First-principles data

## monoclinic Y4Ru2In5 (P2/m)
r²SCAN results
width of hyperbolic range: 0.00 eV
mean interband ε2 from 800 to 2500 nm: 46

## ScAgGe (P-6m2)
r²SCAN results
width of hyperbolic range: 0.00 eV
mean interband ε2 from 800 to 2500 nm: 24

## tetragonal HfZrTiAg (P4mm)
r²SCAN results
width of hyperbolic range: 0.00 eV
mean interband ε2 from 800 to 2500 nm: 43

## orthorhombic PtIn3 (Cmcm)
r²SCAN results
width of hyperbolic range: 0.00 eV
mean interband ε2 from 800 to 2500 nm: 51

## trigonal Ca4Pd2Ag3 (P-3m1)
r²SCAN results
width of hyperbolic range: 0.00 eV
mean interband ε2 from 800 to 2500 nm: 32

## monoclinic La4Ir2Pd (C2/m)
r²SCAN results
width of hyperbolic range: 0.00 eV
mean interband ε2 from 800 to 2500 nm: 26

## YGa2Bi (P4/mmm)
r²SCAN results
width of hyperbolic range: 0.00 eV
mean interband ε2 from 800 to 2500 nm: 70

## orthorhombic CaLaRhGa (Amm2)
r²SCAN results
width of hyperbolic range: 0.00 eV
mean interband ε2 from 800 to 2500 nm: 39

## trigonal Mg3RhCu2 (P-3m1)
r²SCAN results
width of hyperbolic range: 0.00 eV
mean interband ε2 from 800 to 2500 nm: 28

## YSc2Ag (P4mm)
r²SCAN results
width of hyperbolic range: 0.00 eV
mean interband ε2 from 800 to 2500 nm: 30

## orthorhombic Ca3AgGa (Cmcm)
r²SCAN results
width of hyperbolic range: 0.00 eV
mean interband ε2 from 800 to 2500 nm: 29

## hexagonal LaCuAgZn3 (P-6m2)
r²SCAN results
width of hyperbolic range: 0.00 eV
mean interband ε2 from 800 to 2500 nm: 41

## tetragonal LaPtAuGa2 (P4/nmm)
r²SCAN results
width of hyperbolic range: 0.02 eV
mean interband ε2 from 800 to 2500 nm: 44

## tetragonal Ba2IrPt3Sb4 (P-4m2)
r²SCAN results
width of hyperbolic range: 0.00 eV
mean interband ε2 from 800 to 2500 nm: 25

## Y2Ir3AuSi4 (P-4m2)
r²SCAN results
width of hyperbolic range: 0.00 eV
mean interband ε2 from 800 to 2500 nm: 39

## tetragonal Mg5Pd4Cu (P4/mmm)
r²SCAN results
width of hyperbolic range: 0.00 eV
mean interband ε2 from 800 to 2500 nm: 26

## orthorhombic Sc4Te3Se (Cmmm)
r²SCAN results
width of hyperbolic range: 0.00 eV
mean interband ε2 from 800 to 2500 nm: 21

## tetragonal Rh2AgSi (P4/mmm)
r²SCAN results
width of hyperbolic range: 0.00 eV
mean interband ε2 from 800 to 2500 nm: 26

## YAu (Pnma)
r²SCAN results
width of hyperbolic range: 0.00 eV
mean interband ε2 from 800 to 2500 nm: 36

## tetragonal BaMgPt (P4/nmm)
r²SCAN results
width of hyperbolic range: 0.00 eV
mean interband ε2 from 800 to 2500 nm: 32

## orthorhombic AgAl4 (Immm)
r²SCAN results
width of hyperbolic range: 0.00 eV
mean interband ε2 from 800 to 2500 nm: 48

## trigonal Ti4CBi2N (P-3m1)
r²SCAN results
width of hyperbolic range: 0.00 eV
mean interband ε2 from 800 to 2500 nm: 35

## tetragonal Ba2In7Ga (P-4m2)
r²SCAN results
width of hyperbolic range: 0.03 eV
mean interband ε2 from 800 to 2500 nm: 30

## monoclinic Y6PTe3Se2 (C2/m)
r²SCAN+rVV10 results
width of hyperbolic range: 0.35 eV
mean interband ε2 from 800 to 2500 nm: 17